Simulation summary

| formula | space group | system | theory | result |
|---|---|---|---|---|
| tetragonal SrNi₂Sn₂ (001) surface | P4/nmm, no. 129 | terminated by half a layer of Sr, with Sn beneath and, on the other side, terminated by half a layer of Sr, with Ni beneath | r²SCAN | mean specific surface energy 1.06 J/m²; half the trace of the mean surface stress tensor (tensile positive) -0.1 N/m |
| hexagonal Ta₂S₃ | P6₃/mmc, no. 194 | - | r²SCAN | formation enthalpy -1.07 eV/atom |
| Li3Np3RuS8 | R-3m | - | HSE | computed bandgap energy 0.00 eV |
| rhombohedral Ca₃LaMg₈ | R3m, no. 160 | - | r²SCAN | Tc (μ* = 0.10) 0.00 K; Tc (μ* = 0.16) 0.00 K |